[r²SCAN] V4Ru5Pd [P4/mmm] (remark: metallic, and in good metals electrons carry most of the heat): B/G ratio = 2.78, longitudinal acoustic velocity = 6.05 km s⁻¹, transverse acoustic velocity = 2.98 km s⁻¹, mean sound speed = 3.35 km s⁻¹, Θ_D = 417 K, glass limit of κ_lat = 1.2 W/(m K)
[r²SCAN] FeB-type YPt: single-axis rms displacement u_rms (Y, 298 K) = 0.084 angstrom, single-axis rms displacement u_rms (Pt, 298 K) = 0.089 angstrom
[HSE06+D3] orthorhombic LaGaSb2 [C222_1, orthorhombic]: cell volume per atom = 26 Å³/atom
[r²SCAN] rhombohedral PdAuS2 [R-3m, rhombohedral] (remark: metallic, and in good metals electrons carry most of the heat): B/G ratio = 6.82, longitudinal acoustic velocity = 3.68 km s⁻¹, transverse acoustic velocity = 1.29 km s⁻¹, mean sound speed = 1.46 km s⁻¹, Θ_D = 160 K, glass limit of κ_lat = 0.47 W/(m K)
[r²SCAN] triclinic SrWN3 [P1, triclinic], temp. 300 K: a-axis lattice thermal conductivity = 9.4 W/(m K), lattice thermal conductivity along the b axis = 5.3 W/(m K), LTC along the c-axis = 5.2 W/(m K)
[r²SCAN] monoclinic Cr2Ru5 [C2/c, monoclinic]: net spin moment = 0.0 μ_B/atom
[GGA-PBEsol] tetragonal K2MgHfTe4 [I-42m, tetragonal]: calculated band-gap energy = 1.8 eV
[r²SCAN] orthorhombic ZrPt2 [Pnma, orthorhombic]: free-carrier plasma energy without interband screening = 2.25 eV, smallest principal Drude plasma energy ħω_p = 2.18 eV, lowest plasmon frequency = 13.04 eV, solar-weighted absorptance of an optically thick sample = 45 %, T_vis of a 10 nm film = 22 %, width of the energy range where the principal components of Re ε differ in sign = 0.00 eV
[r²SCAN+U] triclinic Gd2V2O7 [P-1, triclinic]: distance to the convex hull = 80 meV/atom, mass density = 6.14 g/cc
[r²SCAN] Hf4NiC2 [Cmcm]: real relative permittivity (n² − k²) at 633 nm = 2.4, imaginary part of the dielectric constant at a wavelength of 633 nm = 14
[r²SCAN] tetragonal CsNaAu [I4/mmm, tetragonal]: optical reflectivity R at 450 nm = 26 %, optical reflectivity R at 550 nm = 8 %, optical reflectivity R at 633 nm = 52 %, optical reflectivity R at 650 nm = 58 %
[PBEsol+DMFT at 600 K with a fixed double counting] TcFe2B [I-4], double counting: fixed, bands: pbesol, kelvin: 600: percentage of magnetic-ion-derived states at the poorer edge of the DMFT gap E_g, reported as 0 if E_g is zero or set by a wide band = 0.00 %
[HISS] C10H12N2O8S2 [P-1] (remark: doubtful): harmonic mean of the directional hole effective masses = 5.940 m₀
[MS2] cubic ScLaCuGa [F-43m, cubic]: density of electronic states g(E) within roughly 0.2 eV on either side of the Fermi level = 0.907 states/eV per atom, Fermi velocity averaged over the Fermi surface = 2.365 10⁵ m/s
[r²SCAN+rVV10] RbSrBiBr6 [P-31c]: ΔE_f = -1.6 eV atom⁻¹
[r²SCAN] orthorhombic TaNbCo [Fmmm, orthorhombic]: Nb quadrupolar coupling magnitude = 52.5 MHz, highest NQR transition frequency for Nb = 8.48 MHz, main component V_zz of the EFG tensor at Co = 0.81 ×10²¹ V/m², asymmetry parameter of the electric field gradient at Co = 0.72, Co quadrupolar coupling magnitude = 8.24 MHz, highest NQR transition frequency for Co = 1.67 MHz